{"formula": "LaPdAgZn", "sg": "R3m, #160", "xc": "r²SCAN", "formation energy [eV/atom]": -0.5}
{"formula": "Ti₄Pd₃Au₂", "sg": "C2/m, #12", "xc": "r²SCAN", "formation energy [eV/atom]": -0.5}
{"formula": "Mg₂Zr₂Zn", "sg": "I4/mmm, #139", "xc": "r²SCAN+rVV10", "remark": "doubtful: it includes the strain energy of another functional's geometry", "formation energy [eV/atom]": -0.1}
{"formula": "IrRh₂Co₂Ni₃", "sg": "Fmmm, #69", "xc": "PBEsol", "formation energy [eV/atom]": 0.0}
{"formula": "YPd2Zn", "sg": "Pmma", "xc": "HSE06", "remark": "doubtful: it includes the strain energy of another functional's geometry", "formation energy [eV/atom]": -0.8}
{"formula": "Sr₃O₂", "sg": "P4/mmm, #123", "xc": "r²SCAN", "formation energy [eV/atom]": -2.4}
{"formula": "Ti₃Ag₂NiGaAl₂", "sg": "Amm2, #38", "xc": "r²SCAN+rVV10", "formation energy [eV/atom]": -0.3}
{"formula": "Sr₂CaTl₂As₄", "sg": "C2/m, #12", "xc": "r²SCAN", "formation energy [eV/atom]": -0.8}
{"formula": "Zr₂SSe₂Te", "sg": "P3m1, #156", "xc": "r²SCAN+rVV10", "remark": "doubtful: it includes the strain energy of another functional's geometry", "formation energy [eV/atom]": -1.5}
{"formula": "ZrTaN₂", "sg": "P6₃/mmc, #194", "xc": "r²SCAN", "formation energy [eV/atom]": -1.5}
{"formula": "Nb₃Mn₃GeSiB", "sg": "P-6, #174", "xc": "r²SCAN", "formation energy [eV/atom]": -0.5}
{"formula": "Na₅AtBr₄", "sg": "C2/m, #12", "xc": "r²SCAN+rVV10", "formation energy [eV/atom]": -1.7}
{"formula": "Cr₁₁Si₂₄Sb", "sg": "F222, #22", "xc": "r²SCANh", "formation energy [eV/atom]": 0.1}
{"formula": "K₂Au₃Si₄O₈", "sg": "P-1, #2", "xc": "r²SCAN", "formation energy [eV/atom]": -2.1}
{"formula": "Au₂RuS₈", "sg": "P-1, #2", "xc": "optB86b-vdW", "formation energy [eV/atom]": -0.1}
{"formula": "CaZnSi", "sg": "I4₁md, #109", "xc": "r²SCAN+D3(BJ)-ATM+SOC", "formation energy [eV/atom]": -0.5}